CaPbF6 (Fm-3m) (at 4 GPa) was studied in DFT-PBEsol (remark: without LO-TO splitting), where its highest zone-center phonon frequency equals 615 cm⁻¹.
Within DFT (r2SCAN), Sc5Co4Si10 (P4/mbm) is found to have a formation energy of -0.69 eV per atom.
a NbAs (001) contact to AgTcO4 (001) was studied in r²SCAN+rVV10 with HSE06 band edges (remark: this method failed a lab check: a barrier's change between two metals on one substrate), where its hole barrier equals 2.44 eV.
amorphous Zr54Ni46 was studied in DFT (r2SCAN) (remark: a learned potential made the glass; this method failed its lab check), where its total thermal conductivity (600 K) equals 9.61 W/(m K).
Within DFT-PBEsol, Ta2FeB2 (P4/mbm) is found to have a plasma energy (carriers by spin, each) of 2.4 eV, a states at Fermi level (carriers by spin, each) of 0.19 per eV per atom, an electron phonon coupling lambda (carriers by spin, each) of 0.34 and a transport electron phonon coupling (carriers by spin, each) of 0.37.
Sr12Sn4OS15 (I-43m) was studied in DFT (r2SCAN), where its calculated band gap equals 1.24 eV.
Within DFT (r2SCAN), SrCaGaSn (Amm2) is found to have a plasma frequency of 2.33 eV, a rms Fermi velocity of 4.79 ×10⁵ m/s, a resistivity times mean free path of 44.3 ×10⁻¹⁶ Ω m², a lowest plasma frequency of 1.04 eV, a highest plasma frequency of 3.59 eV and a resistivity times mean free path along best axis of 19.0 ×10⁻¹⁶ Ω m².
Within r²SCAN+rVV10 shifted to the HSE06 gap, K5AgCl6 (C2/m) is found to have a refractive index at long wavelengths of 1.61, an electronic permittivity of 2.58, a refractive index at 589 nm of 1.62, a birefringence at long wavelengths of 0.003, a birefringence at 589 nm of 0.003 and a Abbe number of 47.
Within r²SCAN+rVV10, CrW2Te2Se4 (Pc) is found to have a vibrational free energy (50 K) of 31 meV/atom, a vibrational free energy (100 K) of 27 meV/atom, a vibrational free energy (298 K) of -21 meV/atom, a vibrational free energy (600 K) of -155 meV/atom and a vibrational free energy (1000 K) of -392 meV/atom.
Ra2TeSe2 (I4/mmm) was studied in hybrid DFT (HSE06), where its calculated least direct gap equals 2.56 eV, its calculated band gap with spin-orbit coupling equals 1.89 eV and its calculated least direct gap with spin-orbit coupling equals 2.37 eV.
NaBiNiO4 (Pmc21) was studied in a learned potential, at 300 K with vibrations, on a structure that the potential relaxed and DFT didn't, where its volume at 300 K with vibrations by a learned potential equals 11.78 Å³ per atom.
Within r²SCAN+U, BaCuFeF6 (P212121) is found to have a formation energy of -2.85 eV per atom.
CdMo6S8 (R-3) was studied in DFT (r2SCAN), where its bulk modulus equals 70 GPa.
Within DFT (r2SCAN), NbV2B4 (Immm) is found to have a mean Bader basin volume (Nb) of 10.8 Å³, a mean Bader basin volume (V) of 9.2 Å³ and a mean Bader basin volume (B) of 8.7 Å³.
ThZrF8 (P2_1/c) was studied in DFT (r2SCAN), where its energy above hull equals 0.0 meV/atom, its cohesive energy equals 6.12 eV/atom, its density equals 5.53 g/cm³ and its formation energy with spin-orbit coupling equals -4.255 eV/atom.
Within DFT (r2SCAN), Pb2PaVO6 (P21/c) is found to have a distance to the next valence band of its spin of 0.00 eV.
Within DFT (r2SCAN), Sr2Ir3PdAs4 (P-4m2) is found to have a bulk modulus of 127 GPa.
Within r²SCAN+U+rVV10, CrO(PO4) (P4/n) is found to have a share of the heat-carrying phonons' scattering that is by four-phonon collisions at 300 K by the Boltzmann equation in r2SCAN+U of 6.2 % and a free path beyond which half of the heat is carried at 300 K by the Boltzmann equation in r2SCAN+U of 56.1 nm.
The (0001) surface of NiPtO3 (R-3) (ending in Ni over 3 O, from the bulk band edges) was studied in hybrid DFT (HSE06), where its surface ionization energy equals 6.31 eV.
Within r²SCAN+rVV10, Ca3SnO (110) covered by PtCoO2 (0001) (remark: this method failed a lab check: work of separation) is found to have a work of separation of 3.77 J/m².
Within SG4, Ca3Ir4Sn4 (I-43m) is found to have a density of states within about 0.4 eV of the Fermi level of 0.472 states/eV per atom.
Within DFT (r2SCAN), HfZr2 (Cmcm) is found to have a field gradient Vzz (Hf) of 6.91 ×10²¹ V/m², a field gradient's asymmetry (Hf) of 0.26, a quadrupole coupling size (Hf) of 563 MHz, a highest NQR line (Hf) of 120 MHz, a field gradient Vzz (Zr) of 5.09 ×10²¹ V/m² and a field gradient's asymmetry (Zr) of 0.12.
Within r²SCAN+D4, moissanite-6H (SiC) (ε_biax = -1% in the (10-10) plane) is found to have an energy relative to the unstrained cell of 3.792 meV/atom and a mean in-plane stress, positive in tension of -6.014 GPa.
La2FeSi3 (Fmmm) was studied in DFT (r2SCAN), where its largest spin moment within a sphere equals 2.44 μB.